Calculated properties

Cd(VO)2(PO4)2 (Fdd2, orthorhombic) / r2SCAN+U / Nv at 300 K 4.6e+20 cm^-3 / valence-band separation Ev1 − Ev2 within the VBM spin channel 0.00 eV / energy distance to the opposite-spin VBM 1.36 eV
Rb2NaCrF6 (Fm-3m, cubic) / r2SCAN+U / Nv at 300 K 3.3e+21 cm^-3 / valence-band separation Ev1 − Ev2 within the VBM spin channel 0.00 eV / energy distance to the opposite-spin VBM 2.19 eV
NiSc7Cl12 (R-3, rhombohedral) / r2SCAN / Nv at 300 K 2.3e+20 cm^-3 / valence-band separation Ev1 − Ev2 within the VBM spin channel 0.37 eV / energy distance to the opposite-spin VBM 0.44 eV
TiVO4 (C2) / r2SCAN+U / Nv at 300 K 4.3e+19 cm^-3 / valence-band separation Ev1 − Ev2 within the VBM spin channel 0.02 eV / energy distance to the opposite-spin VBM 1.56 eV
Gd2O3 (gadolinium oxide) (Ia-3, cubic) / r2SCAN / Nv at 300 K 2e+20 cm^-3 / valence-band separation Ev1 − Ev2 within the VBM spin channel 0.00 eV / energy distance to the opposite-spin VBM 0.05 eV
NaNiIrF6 (P-31c, trigonal) / r2SCAN+U / Nv at 300 K 6.8e+21 cm^-3 / valence-band separation Ev1 − Ev2 within the VBM spin channel 0.00 eV / energy distance to the opposite-spin VBM 0.01 eV
Eu2BiInO7 (Imma, orthorhombic) / r2SCAN / Nv at 300 K 1.7e+20 cm^-3 / valence-band separation Ev1 − Ev2 within the VBM spin channel 0.00 eV / energy distance to the opposite-spin VBM 0.09 eV